Simulation summary

compound  symmetry  theory  remark  result
Bi$_2$OS$_2$  No. 129  r2SCAN  -  electronic permittivity 13.48
GaB$_2$P$_3$  No. 156  LDA  -  volume 13.8 Å³/atom
MoVCSi  No. 156  MACE-MPA-0 (machine-learned potential)  without LO-TO splitting  top optical phonon 555 cm-1
PtThGe  No. 186  PBE  -  density 12.59 g/cm³; energy above competing phases -132 meV/atom; cohesive energy 6.29 eV/atom; states at Fermi level 0.23 per eV per atom